Simulation summary

formula  space group  method  result
Na2Ge4O9  C2  r²SCAN  cell volume V 353.7 Å³; number of formula units Z 2
CuPbSeF  P4/nmm  optB88-vdW  unit cell volume (Z = 2) 150.7 Å³; volume per atom 18.84 Å³
Bi2S2Se  R-3m  r2SCAN+D3(BJ)  unit cell volume (hexagonal axes) 406.5 Å³; number of formula units Z 3; volume per atom 27.10 Å³
KNaV4O9·2H2O  C2/c  r2SCAN+U  cell volume 1070 Å³; number of formula units Z 4
NbO  P-6m2  SCAN  unit cell volume 22.72 Å³; number of atoms in the cell 2
LuFeO3  R3c  r²SCAN  unit cell volume (hexagonal axes) 345.0 Å³; number of atoms in the cell 30
δ-TiN  -  GFN1-xTB (tight binding)  unit-cell volume (8 atoms) 73.40 Å³; volume per atom 9.175 Å³
Sc2O2Te  I4/mmm  SevenNet-0 (machine-learned potential)  unit cell volume 165.8 Å³; number of atoms in the cell 10
LiHfPtGa  F-43m  r²SCAN  unit cell volume (16 atoms) 245.4 Å³
Fe2PtCo  Pmmm  PET-OMat-S (machine-learned potential)  unit cell volume 50.99 Å³; number of formula units Z 1
Ga2AlB3N2As4  Cm  PET-MAD-S 1.6 (machine-learned potential)  volume of the conventional unit cell 347.1 Å³; number of atoms in the cell 24; volume per atom 14.46 Å³
Mg6Pt5Zn  P2/m  r²SCAN  cell volume (Z = 1) 188.8 Å³
γ-SeO2  -  PET-OMat-S+D3(BJ) (machine-learned potential)  volume of the unit cell (24 atoms) 350.2 Å³; volume per atom 14.59 Å³
GdWNiB6  Imm2  r²SCAN  cell volume 176.2 Å³; number of formula units Z 2
Ca2Tl8N  P-3m1  r2SCAN+rVV10  unit cell volume (Z = 1) 290.9 Å³
Cs5CoSeO2  P4/mmm  GGA-PBEsol  unit cell volume (Z = 1) 312.5 Å³
Ta2Ni3PdAu2  I2_12_12_1  EAM (force field)  cell volume (32 atoms) 468.0 Å³
tetragonal GeO2  -  LDA  unit cell volume 56.35 Å³; number of atoms in the cell 6; volume per atom 9.392 Å³
AgSbS  Pmn21  r²SCAN  unit cell volume (Z = 2) 140.5 Å³
Cu2HgO4  I4_1/amd  GGA-PBEsol  cell volume (28 atoms) 346.6 Å³
Ge2SiN4  Imma  GGA-PBEsol  unit cell volume 262.3 Å³; number of atoms in the cell 28
Cu2Ti3P6TeO24  R3  r²SCAN  conventional cell volume (hexagonal axes, Z = 3) 1374 Å³
AgHgBiF6  P3  SevenNet-l3i5 (machine-learned potential)  cell volume V (9 atoms) 128.9 Å³; volume per atom 14.32 Å³
Ba2PbTiO6  P4mm  PBE+U  conventional cell volume 152.5 Å³; number of atoms in the cell 10; volume per atom 15.25 Å³
Ba3SrN4Cl2  P1  r²SCAN  cell volume V 227.0 Å³; number of atoms in the cell 10
HfSiC2  P3m1  GGA-PBEsol  volume of the unit cell 103.6 Å³; number of atoms in the cell 8
As  Cmce  PBE+D3  unit-cell volume 187.5 Å³; number of atoms in the cell 8
In5As3Se3  Cm  HSE  unit cell volume (Z = 2) 646.8 Å³; volume per atom 29.40 Å³
MgLaScO4  I4mm  MACE-MPA-0 (machine-learned potential)  cell volume V (14 atoms) 176.8 Å³
Rh5Pt  P4/mmm  GGA-PBEsol  volume of the unit cell (6 atoms) 82.54 Å³
InS  I4/mmm  r²SCAN  unit cell volume (Z = 4) 178.6 Å³; volume per atom 22.33 Å³
Sc2Mg2Cu2AgZn  P-4m2  r²SCAN  conventional cell volume (8 atoms) 136.7 Å³; volume per atom 17.09 Å³